Simulation summary

r²SCAN predicts that the Te5S (100) surface [C2, #5] has a surface energy σ of 0.10 J/m². r²SCAN gives SrMg2Ag3 [P6/mmm, #191] a bulk modulus B of 52 GPa. WC gives NbRuGe [P-6m2] an elastic-constant Debye temperature TD of 410.9 K. r²SCAN predicts that Gd2Ge2O7 [P1, #1] has an effective DOS Nv (T = 300 K) of 7.3e+20 cm^-3, a VB1–VB2 splitting in the spin channel of the VBM of 0.05 eV and an energy distance to the opposite-spin VBM of 0.00 eV.